r2SCAN+rVV10 run on monoclinic Rh2Y6AsTe3 (space group C2/m) finished: intensity reflection coefficient at 450 nm = 41 %, intensity reflection coefficient at 550 nm = 40 %, intensity reflection coefficient at 633 nm = 36 %, intensity reflection coefficient at 650 nm = 37 %
DFT (r2SCAN) run on tetragonal Al4Fe8U (space group I4/mmm) finished: intensity reflection coefficient at 450 nm = 55 %, intensity reflection coefficient at 550 nm = 60 %, intensity reflection coefficient at 633 nm = 63 %, intensity reflection coefficient at 650 nm = 64 %
r2SCAN+rVV10 run on monoclinic Sn6SeS5 (space group C2/m) finished: intensity reflection coefficient at 450 nm = 61 %, intensity reflection coefficient at 550 nm = 57 %, intensity reflection coefficient at 633 nm = 55 %, intensity reflection coefficient at 650 nm = 54 %
DFT (r2SCAN) run on Hf5Rh6In (space group Immm) finished: intensity reflection coefficient at 450 nm = 37 %, intensity reflection coefficient at 550 nm = 40 %, intensity reflection coefficient at 633 nm = 46 %, intensity reflection coefficient at 650 nm = 47 %
DFT (r2SCAN) run on LiLa2Rh4As3 (space group P-4m2) finished: intensity reflection coefficient at 450 nm = 49 %, intensity reflection coefficient at 550 nm = 45 %, intensity reflection coefficient at 633 nm = 46 %, intensity reflection coefficient at 650 nm = 45 %
DFT (r2SCAN) run on tetragonal Sn2IrRhSr (space group P4/nmm) finished: intensity reflection coefficient at 450 nm = 44 %, intensity reflection coefficient at 550 nm = 52 %, intensity reflection coefficient at 633 nm = 58 %, intensity reflection coefficient at 650 nm = 60 %
DFT (r2SCAN) run on Chevrel-phase Mo6SrS8 finished: intensity reflection coefficient at 450 nm = 40 %, intensity reflection coefficient at 550 nm = 46 %, intensity reflection coefficient at 633 nm = 40 %, intensity reflection coefficient at 650 nm = 40 %
DFT (r2SCAN) run on orthorhombic Au4Ca2Sr (space group Immm) finished: intensity reflection coefficient at 450 nm = 48 %, intensity reflection coefficient at 550 nm = 50 %, intensity reflection coefficient at 633 nm = 52 %, intensity reflection coefficient at 650 nm = 53 %
DFT (r2SCAN) run on CaCu5Ga7 (space group Imm2) finished: intensity reflection coefficient at 450 nm = 68 %, intensity reflection coefficient at 550 nm = 71 %, intensity reflection coefficient at 633 nm = 70 %, intensity reflection coefficient at 650 nm = 70 %
DFT (r2SCAN) run on CaAg4Al (space group Cmmm) finished: intensity reflection coefficient at 450 nm = 63 %, intensity reflection coefficient at 550 nm = 79 %, intensity reflection coefficient at 633 nm = 79 %, intensity reflection coefficient at 650 nm = 80 %
DFT (r2SCAN) run on orthorhombic Ga2CuLu (space group Cmcm) finished: intensity reflection coefficient at 450 nm = 53 %, intensity reflection coefficient at 550 nm = 59 %, intensity reflection coefficient at 633 nm = 57 %, intensity reflection coefficient at 650 nm = 57 %
DFT (r2SCAN) run on orthorhombic ordered Ta1.5Nb1.5Sb (space group Pmm2) finished: intensity reflection coefficient at 450 nm = 57 %, intensity reflection coefficient at 550 nm = 55 %, intensity reflection coefficient at 633 nm = 54 %, intensity reflection coefficient at 650 nm = 55 %